Computed values

DFT (PBE) predicts that Sc3FeAl3Si2 (P-62m) has a net magnetisation of 0.00 μB per formula unit.

r2SCAN meta-GGA gives Sr2SbF (Pmmn) a total magnetic moment per formula unit of 0.00 μB.

r²SCAN+U+rVV10 predicts that V8O7F2 (P-3m1) has a magnetic moment per formula unit of 0.00 μB.

r2SCAN meta-GGA gives Lu4Rh7Ge6 (Im-3m) a total magnetic moment per formula unit of 0.00 μB.

r²SCAN+U gives Li2VO2F (C2/m) a magnetic moment of 0.00 μB per formula unit.

PBE0 predicts that CaB2S4 (I-4) has a M_tot per f.u. of 0.00 μ_B.

PBEsol+SOC predicts that NpC6 (P4/mmm) (remark: not the ground state) has a M_tot per f.u. of 0.01 μ_B.

r2SCAN meta-GGA gives InMnRu2 (Fm-3m) a M_tot per f.u. of 0.00 μ_B.

r2SCAN meta-GGA gives IrOsCo (Ama2) a net magnetic moment of 1.46 μB/formula unit.

r2SCAN meta-GGA predicts that Tm2LiPS2 (R3m) (remark: 4f moments left out) has a total magnetic moment of 0.00 μB/formula unit.

TM predicts that FeMgO4 (Pnc2) (remark: another spin order may be lower) has a M_tot per f.u. of 2.00 μ_B.

r2SCAN meta-GGA predicts that Na2As2SeS3 (P1) has a total spin moment of 0.00 μB/formula unit.

r²SCAN+rVV10 predicts that BaSbTe3F (P4/nmm) has a net moment of 0.00 μB/formula unit.

r²SCAN+rVV10 predicts that Ga5Co4Li2Na (P4/nmm) has a total magnetic moment of 0.00 μB per formula unit.

r2SCAN meta-GGA predicts that Pd3EuB (Pm-3m) (remark: other calculations of this phase find no net moment) has a total spin moment of 6.80 μB/formula unit.

r²SCAN+U gives Fe2YNaO6 (Pmn2_1) a net moment of 8.0 μB/formula unit.